Task: estimate the HSEsol+SOC result for monoclinic KTiO3 (C2/m) (on the lattice of KHfO3).
Answer: lowest optical phonon frequency at Γ (imaginary shown as negative) -140.9 cm^-1

Task: estimate the r2SCAN result for Cs2MgI2Cl2 (I4/mmm) (-0.75% uniaxial strain along [100]).
Answer: lowest optical phonon frequency at Γ (imaginary shown as negative) 36.85 cm^-1, mean electronic dielectric constant ε_∞ 2.991 and long-wavelength refractive index n_∞ averaged over polarisation directions 1.729

Task: estimate the LDA result for double perovskite strontium aluminum tantalate (Fm-3m) (-2.4% uniaxial strain along [001]).
Answer: lowest optical phonon frequency at Γ (imaginary shown as negative) -89.31 cm^-1

Q: What does PBEsol give for cubic K2HfTeO6 (Fm-3m) (+1.2% uniaxial strain along [001])?
A: The lowest optical phonon frequency at Γ (imaginary shown as negative) is 121.4 cm^-1, the mean electronic dielectric constant ε_∞ is 4.262, the long-wavelength refractive index n_∞ averaged over polarisation directions is 2.065 and the n_e − n_o is 0.006.

Q: What does r2SCAN give for rhombohedral CsLaIn2I6 (R3)?
A: The lowest optical phonon frequency at Γ (imaginary shown as negative) is 19.59 cm^-1, the mean electronic dielectric constant ε_∞ is 4.039 and the long-wavelength refractive index n_∞ averaged over polarisation directions is 2.010.

Task: estimate the MACE-MPA-0 (machine-learned potential) result for tetragonal ordered MnCo2Si0.5Ge0.5 (P4/mmm).
Answer: lowest optical phonon frequency at Γ (imaginary shown as negative) 137.4 cm^-1

Task: estimate the r2SCAN result for rhombohedral MoRu4Co (R3) (+1.6% biaxial strain in the (0001) plane, other dimensions held).
Answer: lowest optical phonon frequency at Γ (imaginary shown as negative) 137.5 cm^-1

Q: What does PBEsol give for tetragonal Mo3Rh2Pt (P4/mmm)?
A: The lowest optical phonon frequency at Γ (imaginary shown as negative) is 89.46 cm^-1, the phonon-limited basal-plane resistivity at room temperature is 10.05 micro-ohm cm, the phonon-limited resistivity along the c axis at room temperature is 14.57 micro-ohm cm, the total EPC strength λ is 0.388 and the conduction-electron mean free path at room temperature is 10.59 nm.

Task: estimate the MACE-MPA-0 (machine-learned potential) result for rhombohedral nickel carbide (R-3c) (+2% uniaxial strain along [11-20]).
Answer: lowest optical phonon frequency at Γ (imaginary shown as negative) 113.3 cm^-1

Q: What does PBEsol give for tetragonal RhPdAs (P4/nmm)?
A: The lowest optical phonon frequency at Γ (imaginary shown as negative) is 61.17 cm^-1, the phonon-limited basal-plane resistivity at room temperature is 22.49 micro-ohm cm, the phonon-limited resistivity along the c axis at room temperature is 34.20 micro-ohm cm, the total EPC strength λ is 0.221 and the conduction-electron mean free path at room temperature is 14.00 nm.

Task: estimate the r2SCAN result for SrMgC2O6 (R-3).
Answer: lowest optical phonon frequency at Γ (imaginary shown as negative) 89.79 cm^-1

Q: What does PBEsol give for orthorhombic ordered Cd0.2Hg0.8Se0.2Te0.8 (Imm2)?
A: The lowest optical phonon frequency at Γ (imaginary shown as negative) is 19.39 cm^-1.

Task: estimate the SevenNet-0 (machine-learned potential) result for Ti3CO8 (P1).
Answer: lowest optical phonon frequency at Γ (imaginary shown as negative) 31.29 cm^-1

Q: What does HSE12 give for hexagonal titanium monoxide (P-62m) (+1.5% biaxial strain in the (0001) plane)?
A: The lowest optical phonon frequency at Γ (imaginary shown as negative) is 261.2 cm^-1.

Task: estimate the PBEsol result for MnP-type tungsten phosphide (+3% biaxial strain in the (001) plane).
Answer: lowest optical phonon frequency at Γ (imaginary shown as negative) 123.7 cm^-1

Q: What does optPBE-vdW give for NaSc2BiO6 (R3)?
A: The lowest optical phonon frequency at Γ (imaginary shown as negative) is 142.8 cm^-1.

Q: What does HSE06 give for rhombohedral NbMoCN (R3m) (on the lattice of NbZrCN)?
A: The lowest optical phonon frequency at Γ (imaginary shown as negative) is 126.3 cm^-1.

Q: What does PBEsol give for SrCa2LaRu (P4/mmm)?
A: The lowest optical phonon frequency at Γ (imaginary shown as negative) is -81.73 cm^-1.

Q: What does r2SCAN give for LaSc2Cu (P4mm) (on the lattice of LaY2Cu)?
A: The lowest optical phonon frequency at Γ (imaginary shown as negative) is 56.10 cm^-1.

Task: estimate the LDA result for hexagonal CuIn (P63/mmc).
Answer: lowest optical phonon frequency at Γ (imaginary shown as negative) 109.8 cm^-1

Task: estimate the HSE06+D3(BJ) result for monoclinic BiInSb2S6 (Cm) (at 8 GPa).
Answer: lowest optical phonon frequency at Γ (imaginary shown as negative) 61.70 cm^-1

Task: estimate the PET-MAD-S 1.6 (machine-learned potential) result for tetragonal Cd2PbSiAs4 (I-42m).
Answer: lowest optical phonon frequency at Γ (imaginary shown as negative) 48.59 cm^-1

Q: What does r2SCAN give for K2HgPbO4 (P2/m)?
A: The lowest optical phonon frequency at Γ (imaginary shown as negative) is 52.48 cm^-1.

Q: What does PET-OMAD-S (machine-learned potential) give for tetragonal RhPb2 (I4/mcm)?
A: The lowest optical phonon frequency at Γ (imaginary shown as negative) is 62.68 cm^-1.

Task: estimate the rVV10 result for SeO2 (C2/c).
Answer: lowest optical phonon frequency at Γ (imaginary shown as negative) 86.87 cm^-1

Task: estimate the r2SCAN result for cubic Ca2HgPb (Fm-3m).
Answer: lowest optical phonon frequency at Γ (imaginary shown as negative) 46.14 cm^-1

Task: estimate the PET-OMAD-S (machine-learned potential) result for hexagonal NaBC (P-6m2).
Answer: lowest optical phonon frequency at Γ (imaginary shown as negative) 179.8 cm^-1

Task: estimate the PBEsol result for tetragonal Zr4N2O5 (I4cm) (+2% biaxial strain in the (110) plane, other dimensions held).
Answer: lowest optical phonon frequency at Γ (imaginary shown as negative) 94.35 cm^-1, mean electronic dielectric constant ε_∞ 6.593 and long-wavelength refractive index n_∞ averaged over polarisation directions 2.568

Q: What does EAM (force field) give for orthorhombic TaCo3 (Pmmn)?
A: The lowest optical phonon frequency at Γ (imaginary shown as negative) is 108.8 cm^-1.

Q: What does optB88-vdW give for trigonal PtPd2 (P-3m1)?
A: The lowest optical phonon frequency at Γ (imaginary shown as negative) is 72.57 cm^-1.

Q: What does r2SCAN+D3(BJ) give for SnMoS3Te (P3m1)?
A: The lowest optical phonon frequency at Γ (imaginary shown as negative) is 21.39 cm^-1.

Task: estimate the r2SCAN result for tetragonal InAl2P3 (I-4m2) (+1% uniaxial strain along [001]).
Answer: lowest optical phonon frequency at Γ (imaginary shown as negative) 91.96 cm^-1, isotropic average of the lattice thermal conductivity tensor at room temperature 34.81 W/mK, phonon thermal conductivity κ_ph in the plane normal to c at room temperature 40.73 W/mK and Tr(κ_L)/3 at room temperature with zero isotopic mass variance 34.89 W/mK